Calculated properties

CsRbZn2Bi2 intermetallic in P4mm, no. 99 was studied in DFT-r2SCAN, where its density of states within about 0.2 eV of the Fermi level equals 0.138 states/eV per atom.
Within HISS, Mn6ZnSn in Pm (at 8 GPa) (remark: doubtful: the cells may be in different spin or electronic states, so their differences needn't come from the stated change) is found to have a density of states within about 0.2 eV of the Fermi level of 0.303 states/eV per atom and a largest spin moment on one atom of 3.922 μB.
Within DFT-PBEsol, Pt2AgZn intermetallic in Pmm2, no. 25 is found to have a density of states within about 0.2 eV of the Fermi level of 0.407 states/eV per atom, a mean Fermi velocity of 6.325 10⁵ m/s, a shear modulus (Hill average) of 48.40 GPa, a Young's modulus (Hill average) of 133.8 GPa, a Drude plasma energy (mean over directions) of 5.894 eV and a resistivity times mean free path, ρλ (mean over directions) of 10.83 10⁻¹⁶ Ω m².
Ti3RuCu4 intermetallic in P4/mmm, no. 123 was studied in LDA (VWN), where its density of states within about 0.2 eV of the Fermi level equals 0.557 states/eV per atom and its largest spin moment on one atom equals 0.001 μB.
Within r²SCAN+SOC, KSr4 intermetallic in R-3m, no. 166 is found to have a density of states within about 0.2 eV of the Fermi level of 1.210 states/eV per atom.
Within PBEsol+SOC, PdAuSn6 intermetallic in R-3, no. 148 is found to have a density of states within about 0.2 eV of the Fermi level of 0.451 states/eV per atom.
Within DFT-PBEsol, the (100) face of InGa3 intermetallic in I4/mmm, no. 139 (6.1 Å film) (remark: doubtful) is found to have a density of states within about 0.2 eV of the Fermi level of 0.400 states/eV per atom.
Sc2N (scandium nitride) in R-3m, no. 166 was studied in HSEsol, where its density of states within about 0.2 eV of the Fermi level equals 0.566 states/eV per atom.
antiperovskite Mn3InN in Pm-3m, no. 221 was studied in MS2, where its density of states within about 0.2 eV of the Fermi level equals 0.619 states/eV per atom, its spin polarisation near the Fermi level equals -69.74 % and its largest spin moment on one atom equals 3.103 μB.
YScCu in P4/nmm was studied in DFT-r2SCAN, where its density of states within about 0.2 eV of the Fermi level equals 1.183 states/eV per atom.
Within DFT-PBEsol, HfNb2Mo in Immm is found to have a density of states within about 0.2 eV of the Fermi level of 1.099 states/eV per atom, a mean Fermi velocity of 4.292 10⁵ m/s, a shear modulus (Hill average) of 57.37 GPa, a Young's modulus (Hill average) of 155.1 GPa, a Drude plasma energy (mean over directions) of 6.245 eV and a resistivity times mean free path, ρλ (mean over directions) of 6.698 10⁻¹⁶ Ω m².
LaNiGa5 in P4/mmm was studied in DFT-r2SCAN, where its density of states within about 0.2 eV of the Fermi level equals 0.391 states/eV per atom.
Within DFT-PBEsol, LiY2Cu2 intermetallic in P4/mbm, no. 127 (at 4 GPa) (remark: doubtful) is found to have a density of states within about 0.2 eV of the Fermi level of 0.763 states/eV per atom.
MgCu3B (magnesium copper boride) in Pm-3m, no. 221 (on the lattice of MgNi3B) was studied in LAK, where its density of states within about 0.2 eV of the Fermi level equals 0.300 states/eV per atom.
Within DFT-HSE06, Cd3NbAu4 intermetallic in P4/mmm, no. 123 is found to have a density of states within about 0.2 eV of the Fermi level of 0.332 states/eV per atom, a shear modulus (Hill average) of 37.56 GPa, a Young's modulus (Hill average) of 101.9 GPa, an elastic constant C11 of 164.0 GPa, an elastic constant C12 of 81.77 GPa and an elastic constant C13 of 105.9 GPa.
Within EV93, WSnS3Se in Pm, no. 6 is found to have a density of states within about 0.2 eV of the Fermi level of 0.249 states/eV per atom.